Simulation summary

AlP0.892As0.108 [F-43m], random alloy
functional: DFT-HSE06
computed energy gap including spin-orbit interaction: 2.21 eV
computed bandgap bowing coefficient b: 0.27 eV

tetragonal CoAuSn4 [P4/mmm]
functional: DFT-r2SCAN
heat of formation: 0.0 eV atom⁻¹

TlAgF5 [Immm]
functional: DFT-HSE06
magnitude of the largest Ag magnetic moment within atomic spheres: 0.59 μB

monoclinic ordered W0.5Mo0.5S1.5Se0.5 [Cm]
functional: PBEsol+DMFT
computed E_gap: 1.0 eV

BeHgS2 [Pna21], (100) surface, 16.0 Å film
functional: DFT-HSE06
conduction band minimum below the vacuum level: 3.9 eV

orthorhombic BaCa2Ag [Immm]
functional: DFT-r2SCAN
DOS(EF): 0.92 per eV per atom

(20-1) monoclinic C14H16Ag2F6N6O8S2 surface [C2/m], terminated by F over C, 2 F, 2 O, S, 2 H, OH, O, H, 2 H, CH2 and 3 C, from the bulk band edges
functional: r²SCAN+rVV10
surface ionization potential (IP): 5.9 eV

orthorhombic In2TlAl2Sb5 [Imm2], at 6 GPa
functional: r²SCAN0
computed direct band gap: 1.968 eV

(CoxIr1−x)2Al9 (x = 0.25) [P2_1/c], random solid solution
functional: DFT-r2SCAN
average volume per atom: 16 Å³ per atom

B2 CoAl
functional: DFT-PBEsol
bulk modulus K: 194 GPa
experimental value: bulk modulus = 162 GPa (CsCl type)

BaSr2V2O8 [R-3m]
functional: DFT-r2SCAN
bulk modulus K: 87 GPa

tetragonal PbCu2O2 [I4_1/amd]
functional: DFT-PBEsol
remark: doubtful
average high-frequency dielectric constant: 10.13
isotropically averaged refractive index n(λ → ∞): 3.182

(100) cubic Sc3Zn3O surface [Fd-3m], terminated by Sc over 2 Zn
functional: DFT-r2SCAN
workfunction: 3.7 eV

tetragonal CrNi9Ga2 [P4/mmm]
functional: DFT-r2SCAN
Vzz at the Cr nucleus: 1.54 ×10²¹ V/m²
EFG asymmetry parameter η at the Cr site: 0.00
unsigned quadrupole coupling constant (QCC) of Cr: 5.57 MHz
highest nuclear quadrupole resonance frequency of chromium: 2.78 MHz
Vzz at the Ga nucleus: 0.10 ×10²¹ V/m²
EFG asymmetry parameter η at the Ga site: 0.00

orthorhombic B4NP2As [Pmm2]
functional: DFT-HSE06
computed direct band gap: 1.168 eV

orthorhombic Sc3Pt4In4 [Immm]
functional: DFT-r2SCAN
ρλ along the worst axis: 35.0 ×10⁻¹⁶ Ω m²

Cr2AlC MAX phase [P63/mmc]
functional: r²SCAN, quasi-harmonic to first order
r²SCAN orientation-averaged coefficient of linear thermal expansion at 300 K: 9.3 ×10⁻⁶ K⁻¹
average linear thermal expansion coefficient from 300 to 1000 K calculated with r2SCAN: 11.11 ×10⁻⁶ K⁻¹
mode-averaged Grüneisen parameter at 300 K calculated with the r²SCAN functional: 1.51
thermal pressure coefficient αK_T at 300 K calculated with r²SCAN: 4.36 MPa/K
experimental value: linear thermal expansion coefficient = 13.3 10⁻⁶/K (211 MAX phase, polycrystal, dilatometry)

monoclinic C16H6O8Pb2 [C2/m], vacancy on the lead sublattice (V_Pb), in equilibrium with the phases into which the crystal would decompose
functional: r²SCAN+rVV10 with HSE06 band edges
remark: further charges may be stable
charge-state -2 formation energy (EF at the VB maximum): 6.43 eV

monoclinic ordered Sr0.5Ca0.5PuTe2 [P2/m]
functional: r²SCAN+rVV10
computed E_gap: 0.0 eV

orthorhombic CaAu7Zn5 [Imm2]
functional: DFT-r2SCAN
ε2 at 3 eV excluding the intraband (Drude) term: 5.7
ε2 at 5 eV excluding the intraband (Drude) term: 5.2

orthorhombic Ca3Hg [Pnma]
functional: DFT-r2SCAN
elastic stiffness constant C11: 36.0 GPa
elastic stiffness constant C12: 23.7 GPa
elastic stiffness constant C13: 23.5 GPa
elastic stiffness constant C22: 36.9 GPa
elastic stiffness constant C23: 11.8 GPa
elastic stiffness constant C33: 36.6 GPa

tetragonal NiTiMoO6 [P4_2nm]
functional: r²SCAN+U shifted to the HSE06 gap
computed E_onset − Eg: 0.20 eV
photon energy hν at the 10 per micron onset of direct absorption: 3.01 eV
absorption coefficient at 589 nm from direct transitions: 0.00 per μm
ideal PCE at 0.5 μm absorber thickness (direct transitions only): 6.3 %

orthorhombic KPtPaS3 [Cmcm]
functional: r²SCAN shifted to the HSE06 gap
refractive index n (λ → ∞): 2.84
electronic dielectric constant: 8.08
optical constant n at 589 nm: 3.75
optical anisotropy Δn in the long-wavelength limit: 0.726
birefringence (λ = 589 nm): 2.211
photon energy hν at the 1 per micron onset of direct absorption: 1.65 eV

trigonal CaGeIrO6 [P-31c], at 300 K
functional: DFT-r2SCAN
median group velocity vg of the heat carriers in the direction of maximum thermal conductivity: 2.6 km s⁻¹
median τ of heat-carrying phonons along the κ_max direction: 14 ps